## W2CoIrSi2 (R-3m)
HSE06 results
unit cell volume (hexagonal axes, 18 atoms): 282.4 Å³

## SnSi5 (Cmc21)
LDA results
unit cell volume (Z = 4): 554.9 Å³

## ThBi (Imma)
MACE-MPA-0 (machine-learned potential) results
unit cell volume: 484.0 Å³
number of atoms in the cell: 16

## Zr4NiCu (Cmmm)
HSE06 results
unit cell volume (Z = 2): 227.4 Å³
volume per atom: 18.95 Å³

## Ga4TeSeS2 (P3m1)
PBE+D3 results
unit cell volume: 198.4 Å³
number of atoms in the cell: 8
volume per atom: 24.81 Å³

## ScWCu2C (C2/m)
r2SCAN results
unit cell volume: 2112 Å³
number of formula units Z: 32

## Sr3P2 (P-3m1)
r2SCAN results
remark: doubtful: it relaxed to a cell whose proportions differ from the given one's by over 8%
unit cell volume: 158.4 Å³
number of atoms in the cell: 5

## YScGaN3 (Imm2)
PET-MAD-S 1.6+D3(BJ) (machine-learned potential) results
unit cell volume (Z = 2): 141.7 Å³

## Cs4Bi2CuCl12 (C2/m)
r²SCAN+U+rVV10 results
unit cell volume: 1156 Å³
number of atoms in the cell: 38
volume per atom: 30.42 Å³

## perovskite ZnGeO3 (Pnma)
rigid-ion Morse (force field) results
unit cell volume (Z = 4): 185.6 Å³

## Ta4C3P (R-3m)
r2SCAN results
unit cell volume (hexagonal axes, Z = 3): 296.1 Å³

## CdHgZn2S4 (P3m1)
MACE-MPA-0 (machine-learned potential) results
unit cell volume (8 atoms): 186.5 Å³